La2Cu2O5 (lanthanum copper oxide) [C2/c, No. 15] by DFT (r2SCAN) => shear modulus G 61.4 GPa, tensile modulus 161 GPa, Poisson ratio 0.31, density ρ 6.93 g/cm3, hydrostatic bulk modulus 142 GPa, universal anisotropy index A^U 0.13